When CoRu5Sn6 (C2/m) (-1.2% biaxial strain in the (001) plane) is calculated with PBEsol, the longest distance from Ru to its first shell of neighbours is 2.891 Å and the strain normal to the (001) plane is 1.560 %.